Computed values

| Compound | Symmetry | Case | Theory | Remark | Result |
|---|---|---|---|---|---|
| monoclinic dipotassium cyanamide (K2CN2) | C2/m | - | r2SCAN | - | calculated energy band gap 3.89 eV |
| monoclinic strontium calcium hafnium oxide (SrCa3Hf4O12) | Pm | - | r²SCAN shifted to the HSE06 gap | - | refractive index n (λ → ∞) 1.96; electronic part of the relative permittivity (ε_el) 3.82; index of refraction at 589 nm 1.99; long-wavelength refractive-index anisotropy 0.015; birefringence (λ = 589 nm) 0.016; constringence 45 |
| hexagonal Ti3Pd13 intermetallic | P-6m2 | cell parameters taken from Ti3Ni13 | PBEsol | - | nearest-neighbor distance averaged over all atoms 2.483 Å; ⟨d_NN⟩ (Pd site, 12-fold coordination) 2.501 Å |
| tetragonal ZnCuAgSiTe4 | I-4 | bands: hse06, direction: fastest, kelvin: 300, field: 20, length: 50, mass: 0.129, alpha: 3.13 | ensemble Monte Carlo (on r²SCAN's valleys corrected by HSE06, with an input set by hand) | with an input chosen by hand | electron v_d,max 0.76 10⁷ cm/s; field strength at which the electron drift velocity rises to 90% of its maximum 8.4 kV/cm; field E_p at the maximum of the electron velocity-field characteristic 13 kV/cm; electron velocity roll-off from the peak field E_p to 2E_p 22 % |
| orthorhombic vanadium iron boride (VFe2B4) | Immm | - | r2SCAN | - | d_NN(B–B) 1.73 Å; NN Fe–B separation 2.12 Å; NN V–B separation 2.27 Å |
| hexagonal ScAg2Al intermetallic | P63/mmc | - | r2SCAN | - | V_zz at the Sc nucleus -1.57 ×10²¹ V/m²; (V_xx − V_yy)/V_zz at the Sc site 0.00; absolute value of eQV_zz/h at the scandium nucleus 8.35 MHz; highest-frequency Sc NQR line 1.79 MHz; V_zz at the Ag nucleus -0.78 ×10²¹ V/m²; (V_xx − V_yy)/V_zz at the Ag site 0.00 |
| Te2SO7 | Pmn21 | holes | r²SCAN with spin–orbit coupling | - | peak thermoelectric power factor per relaxation time at room temperature 9.8 ×10¹⁰ W/(m K² s); peak thermoelectric power factor per relaxation time at 600 K 19 ×10¹⁰ W/(m K² s); peak thermoelectric power factor per relaxation time at 900 K 24 ×10¹⁰ W/(m K² s) |
| hexagonal NaBC(0001) | P63/mmc | - | r2SCAN | - | E_surf 0.86 J m-2 |
| triclinic zinc tantalum oxide (Zn4Ta2O9) | P-1 | - | r2SCAN | - | stiffness coefficient c45 -5.7 GPa; stiffness coefficient c46 1.7 GPa; stiffness coefficient c56 14.1 GPa |
| trigonal Y3PtLi2 intermetallic | P-3m1 | cell parameters taken from Y3PtZn2 | r2SCAN | - | ⟨d_NN⟩ (Li site, 14-fold coordination) 3.265 Å |
| tetragonal magnesium cobalt silicide (MgCoSi) | P4/nmm | - | r2SCAN | - | ρλ along the worst axis 13.5 ×10⁻¹⁶ Ω m² |
| monoclinic lithium plutonium chloride (LiPu2Cl8) | C2/m | - | r²SCAN+rVV10 | - | NN Li–Cl separation 2.55 Å; NN Pu–Cl separation 2.66 Å |